Calculated properties

CuTaAl₆ [P4/mmm] | MS2 (remark: doubtful: it includes the strain energy of another functional's geometry) | enthalpy of formation: -0.10 eV per atom
MgYCuAs₂ [P3m1] | MS-B86bl | enthalpy of formation: -0.86 eV per atom